DFT results

MnPo3Th (Cmcm) | r2SCANh | r²SCANh bandgap Eg: 0.68 eV | r²SCANh direct–fundamental gap difference: 0.34 eV